[LDA against the same structure] 1T-MnO2 [P-3m1], compare: structure: energy in LDA above the lower structure in its try's report = 144 meV per atom